{"compound": "CuBSeS", "space_group": "Cc", "system": "electrons", "method": "HSE06 + spin-orbit coupling", "highest power factor over relaxation time (with a coefficient of at least 100 microvolt per K, 300 K) [×10¹⁰ W/(m K² s)]": 2.7, "highest power factor over relaxation time (with a coefficient of at least 100 microvolt per K, 600 K) [×10¹⁰ W/(m K² s)]": 12}
{"compound": "SrAg2GeSeS3", "space_group": "P1", "system": "free holes", "method": "r2SCAN + spin-orbit coupling", "remark": "The undoped crystal's own electrons and holes change the coefficient by 10 μV/K or more up to 10¹⁸ per cm³ at 900 K, and the second set's often at heavier doping and lower temperature too. Those values hang on the gap, and on giving electrons and holes the same relaxation time. r2SCAN usually makes a gap too narrow. HSE06 gives these bands a gap of 1.25 eV", "highest power factor over relaxation time (300 K) [×10¹⁰ W/(m K² s)]": 3.0, "highest power factor over relaxation time (600 K) [×10¹⁰ W/(m K² s)]": 8.2, "highest power factor over relaxation time (900 K) [×10¹⁰ W/(m K² s)]": 15}
{"compound": "InS", "space_group": "P6_3/mmc", "system": "free holes", "method": "r2SCAN + spin-orbit coupling", "highest power factor over relaxation time (300 K) [×10¹⁰ W/(m K² s)]": 6.6, "highest power factor over relaxation time (600 K) [×10¹⁰ W/(m K² s)]": 16}
{"compound": "MgHfF6", "space_group": "R-3", "system": "holes", "method": "HSE06 + spin-orbit coupling", "remark": "The holes are so heavy that they may hop rather than move in bands, which the calculation assumes", "highest power factor over relaxation time (300 K) [×10¹⁰ W/(m K² s)]": 30, "highest power factor over relaxation time (600 K) [×10¹⁰ W/(m K² s)]": 38, "highest power factor over relaxation time (900 K) [×10¹⁰ W/(m K² s)]": 39}
{"compound": "Cu2ZnGeSe4", "space_group": "I-4", "system": "free holes", "method": "HSE06 + spin-orbit coupling", "highest power factor over relaxation time (300 K) [×10¹⁰ W/(m K² s)]": 10, "highest power factor over relaxation time (600 K) [×10¹⁰ W/(m K² s)]": 35, "highest power factor over relaxation time (900 K) [×10¹⁰ W/(m K² s)]": 64}
{"compound": "C5H8LiNO4", "space_group": "P1", "system": "mobile electrons", "method": "HSE06 + spin-orbit coupling", "remark": "The electrons are so heavy that they may hop rather than move in bands, which the calculation assumes", "highest power factor over relaxation time (300 K) [×10¹⁰ W/(m K² s)]": 5.7, "highest power factor over relaxation time (600 K) [×10¹⁰ W/(m K² s)]": 6.8, "highest power factor over relaxation time (900 K) [×10¹⁰ W/(m K² s)]": 6.8}
{"compound": "Ba2GeSe4", "space_group": "P2_1/m", "system": "free holes", "method": "r2SCAN + spin-orbit coupling", "highest power factor over relaxation time (300 K) [×10¹⁰ W/(m K² s)]": 8.7, "highest power factor over relaxation time (600 K) [×10¹⁰ W/(m K² s)]": 20, "highest power factor over relaxation time (900 K) [×10¹⁰ W/(m K² s)]": 28}
{"compound": "Mg6PdO8", "space_group": "Fm-3m", "system": "mobile electrons", "method": "r2SCAN + spin-orbit coupling", "highest power factor over relaxation time (300 K) [×10¹⁰ W/(m K² s)]": 11, "highest power factor over relaxation time (600 K) [×10¹⁰ W/(m K² s)]": 27, "highest power factor over relaxation time (900 K) [×10¹⁰ W/(m K² s)]": 40}
{"compound": "Li4Ba3Sb4", "space_group": "Immm", "system": "free holes", "method": "r2SCAN + spin-orbit coupling", "remark": "The undoped crystal's own electrons and holes change the coefficient by 10 μV/K or more up to 10²⁰ per cm³ at 300 K, up to 10²⁰ at 600 K and up to 10²⁰ at 900 K, and the second set's often at heavier doping and lower temperature too. Those values, of which some even have their sign reversed, hang on the overlap, and on giving electrons and holes the same relaxation time. r2SCAN can close a real gap. HSE06 gives these bands a gap of 0.02 eV", "highest power factor over relaxation time (300 K) [×10¹⁰ W/(m K² s)]": 5.6, "highest power factor over relaxation time (600 K) [×10¹⁰ W/(m K² s)]": 11, "highest power factor over relaxation time (900 K) [×10¹⁰ W/(m K² s)]": 12}
{"compound": "Ba2CdB6O12", "space_group": "R-3", "system": "free holes", "method": "r2SCAN + spin-orbit coupling", "highest power factor over relaxation time (300 K) [×10¹⁰ W/(m K² s)]": 16, "highest power factor over relaxation time (600 K) [×10¹⁰ W/(m K² s)]": 21, "highest power factor over relaxation time (900 K) [×10¹⁰ W/(m K² s)]": 24}
{"compound": "Sn2O3", "space_group": "R-3", "system": "free holes", "method": "r2SCAN + spin-orbit coupling", "highest power factor over relaxation time (300 K) [×10¹⁰ W/(m K² s)]": 3.5, "highest power factor over relaxation time (600 K) [×10¹⁰ W/(m K² s)]": 14, "highest power factor over relaxation time (900 K) [×10¹⁰ W/(m K² s)]": 29}
{"compound": "Ag5(PO4)Se", "space_group": "P4/nmm", "system": "free holes", "method": "r2SCAN + spin-orbit coupling", "remark": "The undoped crystal's own electrons and holes change the coefficient by 10 μV/K or more up to 10¹⁸ per cm³ at 600 K and up to 10¹⁹ at 900 K, and the second set's often at heavier doping and lower temperature too. Those values hang on the gap, and on giving electrons and holes the same relaxation time. r2SCAN usually makes a gap too narrow. HSE06 gives these bands a gap of 1.34 eV", "highest power factor over relaxation time (300 K) [×10¹⁰ W/(m K² s)]": 15, "highest power factor over relaxation time (600 K) [×10¹⁰ W/(m K² s)]": 41, "highest power factor over relaxation time (900 K) [×10¹⁰ W/(m K² s)]": 61}
{"compound": "ZnSnP14", "space_group": "Pnma", "system": "mobile electrons", "method": "r2SCAN + spin-orbit coupling", "highest power factor over relaxation time (300 K) [×10¹⁰ W/(m K² s)]": 15, "highest power factor over relaxation time (600 K) [×10¹⁰ W/(m K² s)]": 29, "highest power factor over relaxation time (900 K) [×10¹⁰ W/(m K² s)]": 43}
{"compound": "HgCdSe2", "space_group": "Cm", "system": "mobile electrons", "method": "r2SCAN + spin-orbit coupling", "remark": "The undoped crystal's own electrons and holes change the coefficient by 10 μV/K or more up to 10¹⁸ per cm³ at 600 K and up to 10¹⁹ at 900 K, and the second set's often at heavier doping and lower temperature too. Those values hang on the gap, and on giving electrons and holes the same relaxation time. r2SCAN usually makes a gap too narrow. HSE06 gives these bands a gap of 0.54 eV", "highest power factor over relaxation time (300 K) [×10¹⁰ W/(m K² s)]": 0.50, "highest power factor over relaxation time (600 K) [×10¹⁰ W/(m K² s)]": 1.8, "highest power factor over relaxation time (900 K) [×10¹⁰ W/(m K² s)]": 3.9}
{"compound": "BaLa2MgO5", "space_group": "Immm", "system": "free holes", "method": "HSE06 + spin-orbit coupling", "highest power factor over relaxation time (300 K) [×10¹⁰ W/(m K² s)]": 18, "highest power factor over relaxation time (600 K) [×10¹⁰ W/(m K² s)]": 28, "highest power factor over relaxation time (900 K) [×10¹⁰ W/(m K² s)]": 30}
{"compound": "YInF6", "space_group": "Fm-3m", "system": "mobile electrons", "method": "r2SCAN + spin-orbit coupling", "highest power factor over relaxation time (300 K) [×10¹⁰ W/(m K² s)]": 3.4, "highest power factor over relaxation time (600 K) [×10¹⁰ W/(m K² s)]": 9.2, "highest power factor over relaxation time (900 K) [×10¹⁰ W/(m K² s)]": 16}
{"compound": "BaSrMgWO6", "space_group": "F-43m", "system": "mobile electrons", "method": "r2SCAN + spin-orbit coupling", "highest power factor over relaxation time (300 K) [×10¹⁰ W/(m K² s)]": 23, "highest power factor over relaxation time (600 K) [×10¹⁰ W/(m K² s)]": 49, "highest power factor over relaxation time (900 K) [×10¹⁰ W/(m K² s)]": 57}
{"compound": "melilite-type Ba2ZnGe2O7", "system": "free holes", "method": "r2SCAN + spin-orbit coupling", "highest power factor over relaxation time (900 K) [×10¹⁰ W/(m K² s)]": 11}
{"compound": "InAl3As4", "space_group": "P-43m", "system": "mobile electrons", "method": "r2SCAN + spin-orbit coupling", "highest power factor over relaxation time (with a coefficient of at least 100 microvolt per K, 300 K) [×10¹⁰ W/(m K² s)]": 11, "highest power factor over relaxation time (with a coefficient of at least 100 microvolt per K, 600 K) [×10¹⁰ W/(m K² s)]": 39}
{"compound": "Mg2TeS", "space_group": "R3m", "system": "free holes", "method": "HSE06 + spin-orbit coupling", "highest power factor over relaxation time (300 K) [×10¹⁰ W/(m K² s)]": 7.0, "highest power factor over relaxation time (600 K) [×10¹⁰ W/(m K² s)]": 13, "highest power factor over relaxation time (900 K) [×10¹⁰ W/(m K² s)]": 18}
{"compound": "orpiment (As2S3)", "space_group": "P2_1/c", "system": "free holes", "method": "r2SCAN + spin-orbit coupling", "highest power factor over relaxation time (300 K) [×10¹⁰ W/(m K² s)]": 8.2, "highest power factor over relaxation time (600 K) [×10¹⁰ W/(m K² s)]": 18, "highest power factor over relaxation time (900 K) [×10¹⁰ W/(m K² s)]": 25}
{"compound": "Bi3O3S", "space_group": "R-3", "system": "holes", "method": "r2SCAN + spin-orbit coupling", "remark": "The undoped crystal's own electrons and holes change the coefficient by 10 μV/K or more up to 10²¹ per cm³ at 300 K, up to 10²¹ at 600 K and up to 10²¹ at 900 K, and the second set's often at heavier doping and lower temperature too. Those values hang on the overlap, and on giving electrons and holes the same relaxation time. r2SCAN can close a real gap. HSE06 gives these bands no gap", "highest power factor over relaxation time (300 K) [×10¹⁰ W/(m K² s)]": 1.2, "highest power factor over relaxation time (600 K) [×10¹⁰ W/(m K² s)]": 1.1, "highest power factor over relaxation time (900 K) [×10¹⁰ W/(m K² s)]": 0.48}
{"compound": "KCN", "space_group": "Pmmn", "system": "free holes", "method": "HSE06 + spin-orbit coupling", "highest power factor over relaxation time (300 K) [×10¹⁰ W/(m K² s)]": 7.6, "highest power factor over relaxation time (600 K) [×10¹⁰ W/(m K² s)]": 18, "highest power factor over relaxation time (900 K) [×10¹⁰ W/(m K² s)]": 22}
{"compound": "SiNF", "space_group": "Pmn21", "system": "electrons", "method": "HSE06 + spin-orbit coupling", "highest power factor over relaxation time (300 K) [×10¹⁰ W/(m K² s)]": 17, "highest power factor over relaxation time (600 K) [×10¹⁰ W/(m K² s)]": 41, "highest power factor over relaxation time (900 K) [×10¹⁰ W/(m K² s)]": 61}